Computed values

* PbHf₃Si₄O₁₆ (P-4m2): r2SCAN+rVV10 volume of the conventional unit cell (Z = 1) 261.6 Å³
* CaHgFe₄O₈ (R3m): PET-OMat-S (machine-learned potential) unit-cell volume (hexagonal axes, 42 atoms) 526.3 Å³
* MoRu3 (P63/mmc): r²SCAN volume of the unit cell 111.8 Å³, number of atoms in the cell 8
* Mn₂AuZn (P4/mmm): MACE-MPA-0 (machine-learned potential) cell volume V 61.57 Å³, number of formula units Z 1, volume per atom 15.39 Å³
* In₂CS (R3m): PET-OMAD-S (machine-learned potential) cell volume (hexagonal axes, 12 atoms) 247.3 Å³, volume per atom 20.60 Å³
* CsYIn₂I₄Br₂ (P1): MACE-MPA-0 (machine-learned potential) unit cell volume 498.7 Å³, number of formula units Z 1
* AlPO₄ (Cmmm): HSE cell volume V 95.88 Å³, number of formula units Z 2
* Li₄PtRhO₆ (C2): r²SCAN unit cell volume (24 atoms) 218.4 Å³
* Ba6MgZnS8 (R32): HSE unit-cell volume (hexagonal axes, 48 atoms) 1417 Å³, volume per atom 29.53 Å³
* HgZn₄S₂Se₃ (R3m): Stillinger-Weber (force field) unit cell volume (hexagonal axes) 678.0 Å³, number of formula units Z 3
* Zn4S2TeSe (I-42m): GGA-PBEsol conventional cell volume (16 atoms) 352.6 Å³
* MnFe₂O₄ (I-4): r2SCAN+U volume of the conventional unit cell 195.0 Å³, number of formula units Z 2
* ThO₂ (I4₁/amd): GGA-PBEsol unit cell volume 232.9 Å³, number of atoms in the cell 12
* Mn₄FeSb₄ (P6₃/mmc): r²SCAN unit cell volume (Z = 2) 351.4 Å³
* CaScRh₂ (P4/mmm): r²SCAN unit-cell volume 72.13 Å³, number of atoms in the cell 4
* Sr(N₃)Br (P2₁/m): HSE unit cell volume (Z = 2) 185.2 Å³, volume per atom 18.52 Å³
* H₁₄SiC₄N₂F₆ (P-1): r2SCAN+rVV10 unit cell volume 212.5 Å³, number of formula units Z 1
* Nb₃Mo₄ (R-3m): GGA-PBEsol conventional cell volume (hexagonal axes, Z = 3) 339.8 Å³
* ScSbS2 (C2/c): HSEsol unit cell volume 367.6 Å³, number of atoms in the cell 16
* Ca₃Au₃PSb₂ (P-62m): r²SCAN conventional cell volume 205.9 Å³, number of atoms in the cell 9, volume per atom 22.88 Å³
* NbAs (I4₁md): r2SCAN+rVV10 conventional cell volume (8 atoms) 139.6 Å³
* Ge₂B₂O₅ (C2/c): HSE unit cell volume (36 atoms) 637.2 Å³
* Cu3InSb2 (I4/mmm): HSE cell volume 238.6 Å³, number of formula units Z 2
* BeMg₂Se₂Te (P3m1): GGA-PBEsol unit cell volume (Z = 1) 149.4 Å³, volume per atom 24.90 Å³
* HfSHBr (R3m): rev-vdW-DF2 cell volume (hexagonal axes) 210.4 Å³, number of formula units Z 3
* Al2(C8H22N2)(PO4)2F2 (P-1): r2SCAN+D4 cell volume V 425.5 Å³, number of atoms in the cell 46, volume per atom 9.250 Å³
* YRhSb (F-43m): r²SCAN volume of the unit cell 277.2 Å³, number of formula units Z 4, volume per atom 23.10 Å³
* TlInS₂-III (P6₃/mmc): GGA-PBEsol unit-cell volume 186.7 Å³, number of atoms in the cell 8
* Sc₄InN₅ (Immm): GGA-PBE cell volume V 235.0 Å³, number of formula units Z 2
* Ni₃Pd₃Sn₂ (P2₁/m): SG4 cell volume V (16 atoms) 227.0 Å³
* FeCoPt₆ (P4mm): GGA-PBEsol volume of the conventional unit cell (8 atoms) 113.6 Å³
* Cs2Ba3O (Pmmn): r²SCAN unit cell volume (Z = 2) 880.3 Å³, volume per atom 73.36 Å³